Computed values

DFT (PBE) gives Fe₂WO₆ [P4₂/mnm] a density of 6.70 g/cc, an E_hull (compound itself excluded from the hull) of 66 meV/atom and a cohesive energy per atom of 5.72 eV/atom.
DFT (PBE) predicts that CsRbCa₂H₆ [Fm-3m] has a density of 2.63 g/cc, an E_hull (compound itself excluded from the hull) of 16 meV/atom and a cohesive energy per atom of 2.28 eV/atom.
DFT (r2SCAN) gives neodymium orthotantalate [Cmc2₁] a density of 8.05 g/cc and an E_hull (compound itself excluded from the hull) of 44 meV/atom.
r²SCAN+U+rVV10 predicts that MnMoBr₅ [C222₁] has a density of 4.43 g/cc.